DFT results

CsKOsO$_4$ (cesium potassium osmium oxide) in I$\bar{4}$, No. 82
functional: r2SCAN
formation energy from the elements: -1.49 eV/atom